r2SCAN+rVV10 predicts that AsSe2 [C2, No. 5] has a conventional cell volume (Z = 8) of 637.0 Å³.
r²SCAN gives AuBiSb [P213, No. 198] a unit cell volume of 322.1 Å³ and a number of formula units Z of 4.
MACE-MPA-0+D3(BJ) (machine-learned potential) gives PdAgO2 [P2/m, No. 10] a cell volume V (8 atoms) of 106.3 Å³.
rev-vdW-DF2 predicts that alpha-SnSe [Pnma, No. 62] has a unit-cell volume of 219.7 Å³, a number of formula units Z of 4 and a volume per atom of 27.46 Å³.
r2SCAN+U gives Cu2Ti3Sb(PO4)6 [R3, No. 146] a unit cell volume (hexagonal axes) of 1361 Å³, a number of atoms in the cell of 108 and a volume per atom of 12.60 Å³.
GGA-PBE gives ZrMg3 [Pm-3m, No. 221] (remark: doubtful) a unit cell volume (4 atoms) of 88.52 Å³.
r²SCAN predicts that Pb3Sb4O9 [R3] has a cell volume V (hexagonal axes, Z = 3) of 913.0 Å³ and a volume per atom of 19.02 Å³.
GGA-PBEsol gives Na5Sb2H [Amm2, No. 38] a unit cell volume of 453.6 Å³, a number of atoms in the cell of 16 and a volume per atom of 28.35 Å³.
r2SCAN+U gives MgFeF6 [Cmmm, No. 65] a unit-cell volume (Z = 4) of 393.3 Å³.
r²SCAN predicts that MgInSi [P21/m, No. 11] has a conventional cell volume (6 atoms) of 131.8 Å³ and a volume per atom of 21.96 Å³.
GGA-PBEsol gives Ca8Pd6CuAg [Fmm2, No. 42] a volume of the conventional unit cell (Z = 4) of 1472 Å³.
r²SCAN gives Hf3S [Cmcm, No. 63] a volume of the unit cell (16 atoms) of 301.3 Å³.
CHGNet 0.3.0 (machine-learned potential) predicts that TaPt3 [Pmmn] has a unit-cell volume (Z = 2) of 127.9 Å³.
HSE predicts that CaNiCu2 [R3m] has a volume of the conventional unit cell (hexagonal axes) of 214.4 Å³, a number of atoms in the cell of 12 and a volume per atom of 17.86 Å³.
r²SCAN predicts that SrRu3C [Pm-3m] has a unit cell volume (Z = 1) of 74.20 Å³ and a volume per atom of 14.84 Å³.
r²SCAN predicts that Pb2FeI6 [Fm-3m] has a cell volume V (36 atoms) of 1210 Å³.
r2SCAN+D3(BJ) predicts that SnGeBi4Te8 [Cm, No. 8] has a unit cell volume of 937.0 Å³ and a number of atoms in the cell of 28.
r²SCAN predicts that Li2Mg2TlGaO6 [C2] has a cell volume V (24 atoms) of 237.5 Å³.
GGA-PBEsol gives La3CuHfS7 [P63, No. 173] a unit-cell volume of 541.9 Å³ and a number of formula units Z of 2.
HSE06+D3 gives VOBr2 [Imm2] a unit cell volume of 165.3 Å³ and a number of formula units Z of 2.
GGA-PBEsol predicts that MoP [P63/mmc, No. 194] has a unit cell volume of 56.63 Å³ and a number of formula units Z of 2.
r2SCAN+U gives WO2 [Fm-3m] a unit cell volume (Z = 4) of 121.7 Å³ and a volume per atom of 10.14 Å³.
r2SCAN+rVV10 gives PtSi2O4 [P21/c] a cell volume V of 146.9 Å³ and a number of formula units Z of 2.
GGA-PBE predicts that Cd3Ga [R-3m, No. 166] has a conventional cell volume (hexagonal axes) of 262.2 Å³, a number of formula units Z of 3 and a volume per atom of 21.85 Å³.